Simulation summary

Q: What does DFT-r2SCAN give for Ta$_4$CN (C2/m, no. 12)?
A: The unit-cell volume (12 atoms) is 162.8 Å³.

Task: estimate the r2SCAN+D4 result for C$_{20}$H$_{16}$Br$_4$InS$_8$Se$_8$ (P$\bar{1}$, no. 2).
Answer: unit-cell volume 1851 Å³, number of formula units Z 2 and volume per atom 16.24 Å³